According to r2SCAN+rVV10, a-Hf–Ta–La–O (17.9 at.% Hf, 8.3 at.% Ta, 7 at.% La and 66.9 at.% O) (remark: a learned potential made the glass) has a Cahill minimum lattice thermal conductivity at 300 K of 0.82 W m-1 K-1, a Cahill-Pohl minimum thermal conductivity at high temperature of 0.89 W m-1 K-1, a compressional wave velocity of 4.45 km s⁻¹ and a shear wave velocity of 2.28 km s⁻¹. According to r2SCAN+rVV10, amorphous Ge9Se83S8 (remark: a learned potential made the glass; its conductivities tend to be high) has a Cahill minimum lattice thermal conductivity at 300 K of 0.23 W m-1 K-1, a Cahill-Pohl minimum thermal conductivity at high temperature of 0.23 W m-1 K-1, a compressional wave velocity of 1.97 km s⁻¹ and a shear wave velocity of 1.04 km s⁻¹.